Zr2TiRu3As3 (Amm2) / r2SCAN / unit-cell volume (Z = 2) 286.6 Å³ / volume per atom 15.92 Å³
BaCaPH (P63mc) / PBEsol+D3 / volume of the conventional unit cell 202.1 Å³ / number of atoms in the cell 8